{"formula": "fcc palladium", "case": "-1% (001) biaxial strain", "xc": "PBE", "DOS within ~0.2 eV of EF [states/eV per atom]": 2.209, "mean Fermi speed [10⁵ m/s]": 2.780, "Drude ħω_p (rms average over x, y and z) [eV]": 7.094, "intraband plasma frequency ωp (E ∥ ab) [eV]": 7.103, "unscreened plasma frequency along c [eV]": 7.075, "⟨ρλ⟩ (orientational average) [10⁻¹⁶ Ω m²]": 4.239, "experiment": "unstrained Pd (Fm-3m): plasma energy 5.67 eV (from infrared Drude fit, optical), plasma energy 5.5 eV, plasma energy 6.5 eV (crystalline, Drude range up to 0.16 eV, damping 0.16 eV, optical)"}
{"formula": "zirconium titanium nitride ZrTi3N2", "sg": "#38", "xc": "r²SCAN", "DOS within ~0.2 eV of EF [states/eV per atom]": 0.455, "isotropic shear modulus μ (Hill approximation) [GPa]": 117.4, "aggregate Young's modulus Y (VRH) [GPa]": 295.7, "Drude ħω_p (rms average over x, y and z) [eV]": 3.639, "⟨ρλ⟩ (orientational average) [10⁻¹⁶ Ω m²]": 14.32, "Poisson's ratio (Voigt–Reuss–Hill average)": 0.259}
{"formula": "NbCuRhAl intermetallic", "sg": "#99", "xc": "PBEsol+SOC", "DOS within ~0.2 eV of EF [states/eV per atom]": 0.640, "mean Fermi speed [10⁵ m/s]": 3.962}
{"formula": "NbMo intermetallic", "sg": "#221", "xc": "MS2", "DOS within ~0.2 eV of EF [states/eV per atom]": 0.582}
{"formula": "lanthanum silver indium antimonide La2AgInSb4", "sg": "#115", "case": "pressure: 6 GPa", "xc": "TPSS", "DOS within ~0.2 eV of EF [states/eV per atom]": 0.468}
{"formula": "lanthanum cobalt boride LaCo2B2", "sg": "#139", "xc": "PBEsol+SOC", "DOS within ~0.2 eV of EF [states/eV per atom]": 0.431}
{"formula": "TaTiMo2 intermetallic", "sg": "#35", "xc": "revPBE", "DOS within ~0.2 eV of EF [states/eV per atom]": 1.091, "mean Fermi speed [10⁵ m/s]": 3.770}
{"formula": "manganese cobalt telluride MnCoTe2", "sg": "#164", "xc": "RPBE", "DOS within ~0.2 eV of EF [states/eV per atom]": 0.427, "mean Fermi speed [10⁵ m/s]": 4.913, "spin polarization near the Fermi level [%]": 45.59, "highest spin moment of any atom [Bohr magnetons]": 4.243}
{"formula": "B1 scandium(III) nitride", "case": "pressure: 4 GPa", "xc": "PBEsol", "DOS within ~0.2 eV of EF [states/eV per atom]": 0.031}
{"formula": "A15 GaMo3", "xc": "LDA", "DOS within ~0.2 eV of EF [states/eV per atom]": 0.432}
{"formula": "calcium tin antimonide CaSn2Sb2", "sg": "#164", "case": "cell parameters taken from CaZn2Sb2", "xc": "PBEsol", "DOS within ~0.2 eV of EF [states/eV per atom]": 0.508}
{"formula": "γ-titanium monoaluminide", "sg": "#123", "case": "pressure: 2 GPa", "xc": "PBE", "DOS within ~0.2 eV of EF [states/eV per atom]": 0.900, "mean Fermi speed [10⁵ m/s]": 3.714}